Simulation summary

compound	symmetry	system	functional	result
monoclinic rubidium thallium sulfide (RbTlS<sub>5</sub>)	Cm	-	HSE	calculated minimum direct band gap 2.722 eV
monoclinic Hg<sub>2</sub>SeS	C2/m	at the lattice parameters of Pb<sub>2</sub>SeS	r²SCAN	lowest zone-center optical phonon frequency (negative if imaginary) -82.42 cm⁻¹
tetragonal intermetallic TaRhPd<sub>2</sub>	P4/mmm	-	r²SCAN	elastic shear modulus 119 GPa; modulus of elasticity in tension 308 GPa; Poisson's ratio 0.29; mass density 13.8 g/cm³; incompressibility K 247 GPa; universal anisotropy factor A<sub>U</sub> 0.40
orthorhombic intermetallic CoSn<sub>4</sub> (010) surface	Ccce	5.7 Å slab	vdW-DF3-opt1	calculated bandgap energy 0.00 eV